Simulation summary

Compound; Symmetry; Theory; Elastic stiffness C11 [GPa]; Elastic stiffness C12 [GPa]; Elastic stiffness C13 [GPa]; Elastic stiffness C22 [GPa]; Elastic stiffness C23 [GPa]; Elastic stiffness C33 [GPa]
ordered Zr0.75Ti0.25Ru; Pmmm; r2SCAN; 372; 109; 111; 317; 169; 315